ordered ZnTe0.5Se0.5 (space group R3m, #160) (at 300 K) was studied in r²SCAN+rVV10, where its phonon frequency below which 50% of the heat is carried for a grain size of 100 nm equals 55 cm-1 and its phonon frequency below which 90% of the heat is carried for a grain size of 100 nm equals 102 cm-1.
NiZnGeO4 (space group P4_122, #91) (at 600 K) was studied in r²SCAN+U, where its phonon frequency below which 50% of the heat is carried for a grain size of 100 nm equals 84 cm-1 and its phonon frequency below which 90% of the heat is carried for a grain size of 100 nm equals 203 cm-1.
Within DFT (r2SCAN), neodymium tin sulfide (Nd2SnS5) (space group Pbam, #55) (at 300 K) is found to have a phonon frequency below which 50% of the heat is carried for a grain size of 100 nm of 74 cm-1 and a phonon frequency below which 90% of the heat is carried for a grain size of 100 nm of 149 cm-1.
Within DFT (r2SCAN), Y5Ru2O12 (space group C2/m) (at 600 K) is found to have a phonon frequency below which 50% of the heat is carried for a grain size of 100 nm of 88 cm-1 and a phonon frequency below which 90% of the heat is carried for a grain size of 100 nm of 282 cm-1.
Within DFT (r2SCAN), defect chalcopyrite cadmium gallium sulfide (at 600 K) is found to have a phonon frequency below which 50% of the heat is carried for a grain size of 100 nm of 47 cm-1 and a phonon frequency below which 90% of the heat is carried for a grain size of 100 nm of 90 cm-1.
Ba2GdC2O6F3 (space group Pbcn, #60) (at 600 K) was studied in DFT (r2SCAN), where its phonon frequency below which 50% of the heat is carried for a grain size of 100 nm equals 41 cm-1 and its phonon frequency below which 90% of the heat is carried for a grain size of 100 nm equals 107 cm-1.
magnesium selenite (space group Pnma, #62) (at 600 K) was studied in DFT (r2SCAN), where its phonon frequency below which 50% of the heat is carried for a grain size of 100 nm equals 92 cm-1 and its phonon frequency below which 90% of the heat is carried for a grain size of 100 nm equals 257 cm-1.
strontium magnesium antimonide (SrMg2Sb2) (space group P-3m1, #164) (at 600 K) was studied in r²SCAN+rVV10, where its phonon frequency below which 50% of the heat is carried for a grain size of 100 nm equals 65 cm-1 and its phonon frequency below which 90% of the heat is carried for a grain size of 100 nm equals 99 cm-1.
WCrLa3O6S3 (space group P6_3/m, #176) (at 600 K) was studied in DFT (r2SCAN), where its phonon frequency below which 50% of the heat is carried for a grain size of 100 nm equals 69 cm-1 and its phonon frequency below which 90% of the heat is carried for a grain size of 100 nm equals 325 cm-1.
Pb8ZnB6O18 (space group R-3, #148) (at 300 K) was studied in DFT (r2SCAN), where its phonon frequency below which 90% of the heat is carried for a grain size of 100 nm equals 205 cm-1.
Within DFT (r2SCAN), Ca2GeB2O7 (space group P-42_1m, #113) (at 300 K) is found to have a phonon frequency below which 50% of the heat is carried for a grain size of 100 nm of 95 cm-1 and a phonon frequency below which 90% of the heat is carried for a grain size of 100 nm of 237 cm-1.
manganese vanadium oxide (MnVO3) (space group P-1, #2) (at 600 K) was studied in r²SCAN+U, where its phonon frequency below which 50% of the heat is carried for a grain size of 100 nm equals 98 cm-1 and its phonon frequency below which 90% of the heat is carried for a grain size of 100 nm equals 315 cm-1.
Eu2HoTaO6 (space group P21/c) (at 300 K) was studied in DFT (r2SCAN), where its phonon frequency below which 50% of the heat is carried for a grain size of 100 nm equals 62 cm-1 and its phonon frequency below which 90% of the heat is carried for a grain size of 100 nm equals 203 cm-1.
Within DFT (r2SCAN), potassium yttrium oxide (KYO2) (space group R-3m, #166) (at 600 K) is found to have a phonon frequency below which 50% of the heat is carried for a grain size of 100 nm of 114 cm-1 and a phonon frequency below which 90% of the heat is carried for a grain size of 100 nm of 256 cm-1.
strontianite (strontium carbonate) (space group Pnma, #62) (at 300 K) was studied in DFT (r2SCAN), where its phonon frequency below which 50% of the heat is carried for a grain size of 100 nm equals 80 cm-1 and its phonon frequency below which 90% of the heat is carried for a grain size of 100 nm equals 183 cm-1.
Ca2MgN2 (space group P21/c) (at 600 K) was studied in DFT (r2SCAN), where its phonon frequency below which 50% of the heat is carried for a grain size of 100 nm equals 76 cm-1 and its phonon frequency below which 90% of the heat is carried for a grain size of 100 nm equals 220 cm-1.
Within DFT (r2SCAN), cesium indium diphosphate (space group P2_1/c, #14) (at 300 K) is found to have a phonon frequency below which 50% of the heat is carried for a grain size of 100 nm of 60 cm-1.
Within DFT (r2SCAN), LiPN2 (space group I-42d, #122) (at 600 K) is found to have a phonon frequency below which 50% of the heat is carried for a grain size of 100 nm of 183 cm-1 and a phonon frequency below which 90% of the heat is carried for a grain size of 100 nm of 399 cm-1.
half-Heusler BiPdLa (at 600 K) was studied in r²SCAN+rVV10, where its phonon frequency below which 50% of the heat is carried for a grain size of 100 nm equals 54 cm-1 and its phonon frequency below which 90% of the heat is carried for a grain size of 100 nm equals 88 cm-1.
Within DFT (r2SCAN), Sc2CrTeO8 (space group Cmmm) (at 600 K) is found to have a phonon frequency below which 50% of the heat is carried for a grain size of 100 nm of 117 cm-1 and a phonon frequency below which 90% of the heat is carried for a grain size of 100 nm of 330 cm-1.
Within DFT (r2SCAN), Cu5Bi2B4O14 (space group P-1, #2) (at 300 K) is found to have a phonon frequency below which 50% of the heat is carried for a grain size of 100 nm of 55 cm-1.
Within r²SCAN+rVV10, orthorhombic silicon diphosphide (space group Pnma, #62) (at 600 K) is found to have a phonon frequency below which 50% of the heat is carried for a grain size of 100 nm of 104 cm-1 and a phonon frequency below which 90% of the heat is carried for a grain size of 100 nm of 202 cm-1.
Within DFT (r2SCAN), silver palladium platinum sulfide (Ag2PdPt3S8) (space group P2/m, #10) (at 300 K) is found to have a phonon frequency below which 50% of the heat is carried for a grain size of 100 nm of 58 cm-1 and a phonon frequency below which 90% of the heat is carried for a grain size of 100 nm of 161 cm-1.
lithium lanthanum oxide (LiLaO2) (space group P2_1/c, #14) (at 300 K) was studied in DFT (r2SCAN), where its phonon frequency below which 50% of the heat is carried for a grain size of 100 nm equals 64 cm-1 and its phonon frequency below which 90% of the heat is carried for a grain size of 100 nm equals 312 cm-1.